Calculated properties

## Ta$_{3}$Al$_{3}$C [Fd$\bar{3}$m, cubic]
r2SCAN results
volume of the conventional unit cell: 1616 Å³
number of formula units Z: 16

## ZrTaSi [P$\bar{6}$2m, hexagonal]
r²SCAN+SOC results
volume of the conventional unit cell (Z = 3): 161.1 Å³

## hcp Cd [P6$_{3}$/mmc, hexagonal]
r2SCAN results
volume of the conventional unit cell (2 atoms): 44.24 Å³

## CrB-type NbB [Cmcm, orthorhombic]
PBE results
volume of the conventional unit cell: 92.56 Å³
number of formula units Z: 4

## W$_{2}$Re$_{2}$Se$_{5}$Te$_{3}$ [P3m1, trigonal]
rev-vdW-DF2 results
volume of the conventional unit cell: 265.1 Å³
number of formula units Z: 1

## Cs$_{2}$CuAs [Cmcm, orthorhombic]
PET-MAD-S 1.6 (machine-learned potential) results
volume of the conventional unit cell (Z = 4): 561.2 Å³

## LuTaO$_{4}$ [P$\bar{4}$m2, tetragonal]
PET-OMat-S (machine-learned potential) results
volume of the conventional unit cell (6 atoms): 67.50 Å³

## Ga$_{2}$PSb [P$\bar{4}$m2, tetragonal]
LDA results
volume of the conventional unit cell: 94.54 Å³
number of atoms in the cell: 4

## SnPb$_{2}$S$_{2}$Se [I4/mmm, tetragonal]
r2SCAN results
volume of the conventional unit cell: 322.3 Å³
number of atoms in the cell: 12

## beta-Sn3N4 [P63/m]
CHGNet 0.3.0+D3(BJ) (machine-learned potential) results
volume of the conventional unit cell: 237.8 Å³
number of atoms in the cell: 14

## PbNbO$_{3}$ [I4/m, tetragonal]
PBE results
volume of the conventional unit cell (Z = 8): 652.3 Å³

## KBa$_{2}$PO [P4/mmm, tetragonal]
BLYP+D3 results
volume of the conventional unit cell (5 atoms): 146.9 Å³